HfTe3 [No. 12] / rev-vdW-DF2 / energy of formation -0.42 eV/atom
MgTa2S4 [No. 51], start: r²SCAN / G0W0 from r²SCAN / least direct gap by G0W0 from r2SCAN 1.39 eV / excess of the least direct gap over the band gap by G0W0 from r2SCAN 0.69 eV
W7Ta [No. 200] / GGA-PBEsol / volume 16.2 Å³/atom
Ba2SbH [No. 166] / GGA-PBE / energy of formation -0.71 eV/atom
natisite-type Li2TiSiO5 / r²SCAN / computed least direct gap 4.12 eV
LiSrN [P42/mmc] / AFQMC on cohesion (with the RPA's size correction) / cohesive energy by AFQMC 3.30 eV per atom / share of the cohesive energy that comes from correlation 53 %
TlPb2SbTe4 [No. 65] / HSE / computed least direct gap 0.53 eV
PdTl2 [No. 140] / r²SCAN / spin polarisation of the current, negative for the minority spin 0.0 %
NiSnSbAs [No. 2] / r²SCAN / volume 21.8 Å³/atom
Na2PdH2 [No. 139] / r²SCAN / phonon-limited resistivity at 300 K 36.6 μΩ cm
ordered In0.5Ga0.5Se0.5S0.5 [No. 186] / HSE / computed least direct gap 1.59 eV
T′-Sm2CuO4 [I4/mmm] / r²SCAN / density 7.75 g/cm³ / energy above competing phases -17 meV/atom
Ti3SnH [No. 221], element: H / r²SCAN / mean binding energy of the H 1.00 eV per atom / swelling with the H, against the emptied crystal -1.8 % / energy above rivals with all the H removed 41 meV per atom / size of the swelling with its H 1.8 % / mean binding energy of H 1.00 eV
BaIn2Po4 [I422] / HSE / computed band gap 0.77 eV
Cu3Au-type ScPt3, +4.5% axial strain along [001] at fixed cross-section / GGA-PBEsol (remark: without LO-TO splitting) / top optical phonon 213 cm-1
Ta6SnSb [No. 200] / PET-OMAD-S (machine-learned potential) / energy of formation -0.12 eV/atom
Fe3CuN [Pm-3m] / r²SCAN / density 7.51 g/cm³ / cohesive energy 4.54 eV/atom / states at Fermi level 0.628 per eV per atom
Lu2Co17 [No. 166], double counting: fixed, kelvin: 600 / PBEsol+DMFT at 600 K with a fixed double counting, paramagnetic / paramagnet's gap by DMFT 0.0 eV / mass enhancement by DMFT 2.1 / electronic heat capacity coefficient γ by DMFT, per formula unit 337.8 mJ/(mol K²) / paramagnet's largest lasting local moment along one axis by DMFT 0.9 μB / largest instantaneous local moment along one axis by DMFT 1.64 μB
Y2ZnSe4 spinel / HSE / computed band gap 1.06 eV
LiSmSiO4 [No. 82] / r²SCAN / density 5.16 g/cm³ / energy above competing phases 62 meV/atom
CsN3 [No. 12] / HSE / computed band gap 5.53 eV
KMn3O6 [P2/m] / r²SCAN+U / computed least direct gap 1.36 eV
NaIn2Cl3 [No. 65] / r²SCAN+rVV10 / net moment 0.00 μB/atom
LuInN2 [No. 141] / HSEsol / net moment 0.00 μB/atom
anti-Ruddlesden–Popper Ba4As2O / HSE / volume 32.9 Å³/atom
Rb2Zr4O9 [R3m] / r²SCAN / computed least direct gap 4.08 eV
Cs3CoF6 [No. 87] / r²SCAN+U / energy of formation -2.73 eV/atom
CsTaCl6 [No. 216] / r²SCAN+rVV10 / volume 32.4 Å³/atom
brucite (MgH2O2), +0.5% uniaxial strain parallel to [11-20] / PBE+D3(BJ) / mean transverse strain -0.100 %
AlPO4-34 [R-3] / r²SCAN+rVV10 (remark: without LO-TO splitting) / top optical phonon 1256 cm-1
Hf2Te [No. 12], (001) face / RPBE / adsorption energy of H by RPBE -0.55 eV
Cu2As [P4/nmm] / r²SCAN / net moment 0.00 μB/atom